r2SCAN run on KGdS2 in R-3m finished: unit cell volume (hexagonal axes, Z = 3) = 317.9 Å³
r2SCAN+rVV10 run on Ag3Au5S4 in P1, no. 1 finished: conventional cell volume = 247.3 Å³, number of atoms in the cell = 12
r2SCAN+rVV10 run on AuCs in P6_3/mmc, no. 194 finished: unit cell volume = 154.9 Å³, number of formula units Z = 2, volume per atom = 38.72 Å³
r2SCAN run on Cu2GeSe3 in Cm finished: unit cell volume (12 atoms) = 259.0 Å³
r2SCAN run on AlAuBa2 in P3m1, no. 156 finished: volume of the unit cell (Z = 1) = 166.1 Å³
PBEsol run on K2AcAlSe4 in P2/m finished: volume of the unit cell (8 atoms) = 231.2 Å³, volume per atom = 28.90 Å³
r2SCAN+rVV10 run on PrNdN2 in R-3m finished: unit cell volume (hexagonal axes) = 208.0 Å³, number of formula units Z = 3
Stillinger-Weber (force field) run on Zn6Te5S in P31m finished: volume of the conventional unit cell (12 atoms) = 321.1 Å³
PBEsol run on CaCdO6Sr4 in C2/m, no. 12 finished: conventional cell volume (Z = 2) = 372.1 Å³, volume per atom = 15.50 Å³
PBEsol run on Ba2CaO6Se in Fm-3m, no. 225 finished: unit-cell volume = 544.8 Å³, number of atoms in the cell = 40
r2SCAN+D3(BJ)-ATM run on AcLuTe3 in Cmcm, no. 63 finished: unit-cell volume = 681.7 Å³, number of atoms in the cell = 20
PET-MAD-S 1.6 (machine-learned potential) run on Ba4SrTe5 in R-3m finished: volume of the unit cell (hexagonal axes) = 1271 Å³, number of formula units Z = 3
r2SCAN run on GeO4Si in P3_121, no. 152 finished: unit-cell volume = 234.7 Å³, number of atoms in the cell = 18
PET-MAD-S 1.6 (machine-learned potential) run on CGeSn2 in P3m1, no. 156 finished: unit cell volume (Z = 2) = 174.4 Å³, volume per atom = 21.80 Å³
PET-OMat-S (machine-learned potential) run on Ge2HfO8Ti in C2/m, no. 12 finished: unit cell volume (24 atoms) = 257.9 Å³, volume per atom = 10.75 Å³
vdW-DF run on BiIn in P4/nmm, no. 129 finished: volume of the conventional unit cell (4 atoms) = 138.5 Å³
PBEsol run on CsZn4P3 in P4/mmm finished: unit cell volume (8 atoms) = 165.5 Å³, volume per atom = 20.69 Å³
PBEsol run on CoSbTi in P4/nmm, no. 129 finished: unit cell volume = 95.22 Å³, number of formula units Z = 2
r2SCAN run on LiZnP in F-43m finished: unit cell volume = 186.0 Å³, number of atoms in the cell = 12, volume per atom = 15.50 Å³
PBE run on AlAu in P2_1/m, no. 11 finished: cell volume V = 142.0 Å³, number of atoms in the cell = 8
r2SCAN run on CHf2Pb MAX phase finished: unit cell volume (Z = 2) = 143.4 Å³, volume per atom = 17.93 Å³
PBEsol run on LaAlSe2 in Pm finished: volume of the conventional unit cell (Z = 1) = 95.30 Å³, volume per atom = 23.82 Å³
HSE06 run on AgHfZr in P4/nmm, no. 129 finished: unit cell volume (6 atoms) = 128.1 Å³
HSE06 run on Lu2O6TiZn in R-3, no. 148 finished: volume of the conventional unit cell (hexagonal axes) = 349.7 Å³, number of formula units Z = 3